formula & space group & system & theory & remark & result \\
\hline
Fe2MnSi & Fm-3m & neutral Si vacancy, Si-rich & r2SCAN & ends as Fe on Si's site beside a vacancy of Fe & unrelaxed formation energy 4.87 eV; change of net moment 3.8 μB \\
tetragonal Pd$_{2}$Ti & I4/mmm, no. 139 & - & EAM (force field) & doubtful: it relaxed to a cell whose proportions differ from the given one's by over 8% & volume 16.3 Å³ per atom \\